Compound & Symmetry & Functional & Remark & Result \\
\hline
Ni$_2$IrSn$_4$ & C2/m & r2SCAN & - & N(E$_F$) with SOC 0.47 per eV per atom \\
PbSb2O6-type strontium metaantimonate & P-31m & HSE06 & - & formation enthalpy -1.93 eV/atom \\
Ag$_3$HfF$_9$ & Cc & r2SCAN shifted to the HSE06 gap & - & RI at 589 nm (along b) 0.80; refractive index (589 nm, 3° from c) 1.11; refractive index at 589 nm for light polarized almost perpendicular to the bc plane 1.45 \\
WNb$_6$Pd & I4/mmm & PBEsol & without LO-TO splitting & highest Γ-point phonon frequency 240 cm^-1 \\